DFT results

With MACE-MPA-0 (machine-learned potential), we obtain for BaPtZn2 in R-3m a volume of 25 Å3/atom. Calculations on LaCu2CmO4 in P-3m1 with r2SCAN yield a volume of 17 Å3/atom. With HSE06, we obtain for Rb4CuAu3O8 in Cm (at 1.5 GPa) (remark: doubtful: two programs disagree under PBEsol) a calculated E_gap of 2.5 eV. With r²SCAN+U, we obtain for Ag6MgMo10O33 in P1 a Mo–O nearest-neighbor distance of 1.70 Å, a Mg–O nearest-neighbor distance of 1.92 Å and an Ag–O nearest-neighbor distance of 2.22 Å. Calculations on La2CuMnPO2Te in P4/nmm with r2SCAN yield a volume of 19 Å3/atom. With r²SCAN with HSE06 band edges, we obtain for a F-on-O substitution (FO) in La2SiO5 in C2/c (4e site (0, 0.25, 0.25)) a PL band width W(300 K) for hole capture by the 0 state of 0.58 eV. With PBEsol, we obtain for MgHg2WN4 in I-42m a lowest zone-center optical phonon frequency (negative if imaginary) of 48.68 cm^-1. With r²SCAN + spin-orbit coupling, we obtain for K6Na3AlSb4 in P63/mmc a spin splitting of the valence band of 0.00 meV, a valence-band spin-splitting strength αv of 0.00 eV Å, an energy separation of the spin-split conduction bands of 0.00 meV and a spin-splitting coefficient α for conduction electrons of 0.00 eV Å.